According to r2SCAN meta-GGA, a (1-21) slab of Ge2Pd13 in P-1, No. 2 has a specific surface energy of 1.4 J m-2.

At the r2SCAN meta-GGA level, Mg6Rh5Zn in Immm, No. 71 shows a Re ε_r at 633 nm wavelength of -10 and an absorptive part ε_2 of the complex permittivity for 633 nm light of 19.